Q: What does PBEsol give for tetragonal ScRhCuSi₂ (space group I-4m2)?
A: The N(E) within ~0.2 eV of EF is 0.641 states/eV per atom, the G_Hill is 53.17 GPa, the isotropic Young's modulus in the Voigt–Reuss–Hill (VRH) scheme is 142.8 GPa, the stiffness matrix element C11 is 191.9 GPa, the stiffness matrix element C12 is 100.9 GPa and the stiffness matrix element C13 is 143.1 GPa.